First-principles data

With LDA, we obtain for orthorhombic NbWSiP (#44) a unit cell volume of 120.6 Å³ and a number of atoms in the cell of 8.
With EAM (force field), we obtain for rhombohedral AlNi2Cu2 (#166) (remark: doubtful: it relaxed to a cell whose proportions differ from the given one's by over 8%) a unit cell volume (hexagonal axes, Z = 3) of 183.6 Å³.
With r²SCAN, we obtain for trigonal CaMg2OsH8 (#164) a unit cell volume (12 atoms) of 115.7 Å³ and a volume per atom of 9.640 Å³.
Calculations on monoclinic Ag2CuRhO4 (#10) with r2SCAN+U yield a unit cell volume (Z = 1) of 100.6 Å³.